Calculated properties

Formula & Symmetry & Functional & Result \\
\hline
Ti4V2Ag3O13 & No. 12 & PBE+U & conventional cell volume (Z = 2) 529.8 Å³ \\
CsKO2 & No. 15 & HSE06 & unit cell volume 371.7 Å³; number of atoms in the cell 16 \\
PdIn & P213 & r2SCAN & cell volume (8 atoms) 143.0 Å³ \\
SnSiO4 & No. 20 & PBE & unit cell volume 417.1 Å³; number of atoms in the cell 24; volume per atom 17.38 Å³ \\
Sr2TiSnO6 & No. 123 & PBEsol & volume of the unit cell 126.9 Å³; number of formula units Z 1; volume per atom 12.69 Å³ \\
W2IrB2 & No. 71 & r2SCAN & unit cell volume (10 atoms) 113.0 Å³ \\
Ca3In2Ga2 & No. 12 & r2SCAN & cell volume V 380.0 Å³; number of atoms in the cell 14 \\
Hf3TaC2N2 & R-3m & r2SCAN & volume of the conventional unit cell (hexagonal axes) 279.1 Å³; number of formula units Z 3; volume per atom 11.63 Å³ \\